DFT results

When HfTiTe4 (I-4m2, no. 119) is calculated with r2SCAN, the unit-cell volume (12 atoms) is 367.6 Å³ and the volume per atom is 30.64 Å³.

We ran r2SCAN on In5N3As2 (C2, no. 5) and found that its unit-cell volume (20 atoms) is 396.3 Å³.

We ran PBE on CsCl-type RbBr (Pm-3m) and found that its unit-cell volume is 73.95 Å³ and its number of atoms in the cell is 2.

We ran PET-MAD-S 1.6 (machine-learned potential) on BeZn3SSe3 (P3m1, no. 156) and found that its unit-cell volume (8 atoms) is 164.7 Å³ and its volume per atom is 20.59 Å³.

When Sc6BiO12 (R-3, no. 148) is calculated with r2SCAN+D3(BJ)-ATM, the unit-cell volume (hexagonal axes, Z = 3) is 666.5 Å³.

When PbV4O12 (Pbcn) is calculated with r2SCAN, the unit-cell volume is 1080 Å³, the number of formula units Z is 4 and the volume per atom is 15.88 Å³.

We ran r2SCAN on Sr3Si2O7 (I4/mmm, no. 139) and found that its unit-cell volume (Z = 2) is 265.7 Å³ and its volume per atom is 11.07 Å³.

We ran PBEsol on BaSr2Zr2SnO9 (Cmmm, no. 65) and found that its unit-cell volume is 423.3 Å³, its number of formula units Z is 2 and its volume per atom is 14.11 Å³.